Calculated properties

Within r2SCAN+rVV10, C12H16N2O3 (space group #2) is found to have an electron mass (at 7° from a) of 1.1 m_e and an electron mass (at 17° from the normal to the ac plane) of 5.1 m_e.
ZrMn5Al (space group Pnma) was studied in r²SCAN, where its energy of formation equals -0.1 eV per atom.
Within GGA-PBEsol, Al2B3N5 (space group I-4m2) (+1% biaxial strain in the (100) plane) is found to have a lowest optical phonon at the zone centre (negative if imaginary) of 206.9 cm⁻¹.
Mo2B3 (space group Cmcm) was studied in r²SCAN (remark: metallic, and in good metals electrons carry most of the heat), where its bulk over shear modulus equals 1.79, its longitudinal sound speed equals 8.35 km/s, its transverse sound speed equals 4.73 km/s, its mean sound speed equals 5.26 km/s, its Debye temperature equals 743 K and its minimum lattice thermal conductivity equals 2.2 W/(m K).
A (100)-oriented surface of silver germanide (Ag8Ge) (space group #139) (4.3 Å film) was studied in GGA-PBEsol (remark: doubtful), where its density of states within about 0.2 eV of the Fermi level equals 0.413 states/eV per atom.
Within r²SCAN, phi-AgIn2 (space group I4/mcm) is found to have a highest mode slope of 7.1 cm-1/GPa, a highest mode Gruneisen parameter of 2.58, a least Gruneisen parameter of modes from 50 cm-1 of 2.2 and a bulk modulus of 62 GPa.
Within r²SCAN, lithium aluminum boride (LiAl3B8) (space group #191) is found to have a density of 2.89 g/cm³, an energy above competing phases of 10 meV/atom, a cohesive energy of 5.31 eV/atom and a states at Fermi level of 0.12 per eV per atom.
Ge2SeS2 (space group #9) was studied in AMSET without the carriers' screening of phonons (r2SCAN's bands fitted to HSE06's, with spin-orbit coupling), where its share of polar phonons in the pure crystal's scattering of holes at 600 K equals 82 %, its ratio of the best axis's peak power factor with holes at 600 K by AMSET to the worst axis's at that doping equals 5.7, its peak power factor with holes at 600 K by AMSET along the best axis equals 14.1 μW/(cm K²), its conductivity with 10¹⁹ holes per cm³ at 600 K by AMSET equals 6 S/cm and its mobility with 10¹⁹ holes per cm³ at 600 K by AMSET equals 4 cm²/(V s).